DFT results

At the r2SCAN+rVV10 level, orthorhombic Ga<sub>2</sub>GeO<sub>5</sub> (space group Pnnm, #58) shows a magnetic moment per formula unit of 0.00 μB. At the DFT (r2SCAN) level, Ni3CdB2 (space group P6222) shows a total spin moment per formula unit of 0.00 μB. According to LAK, Co2FeSi (space group Fm-3m) has a total magnetic moment of 6.0 μB/formula unit. According to WC, Pd3Fe2Co (space group Cm) (remark: another spin order may be lower) has a net moment per formula unit of 8.39 μB. At the r2SCAN+rVV10 level, orthorhombic Sr<sub>2</sub>As<sub>2</sub>S<sub>5</sub> (space group Pca2<sub>1</sub>, #29) shows a magnetic moment per formula unit of 0.00 μB. According to ωB97X, rhombohedral BaVF<sub>6</sub> (space group R-3m, #166) (remark: another spin order may be lower) has a magnetic moment of 1.00 μB per formula unit. According to DFT (LDA), orthorhombic RuNi<sub>5</sub> (space group Amm2, #38) (remark: another spin order may be lower) has a total spin moment of 2.82 μB/formula unit. According to DFT (r2SCAN), monoclinic TiPN<sub>3</sub> (space group C2/c, #15) has a magnetic moment of 0.00 μB/formula unit.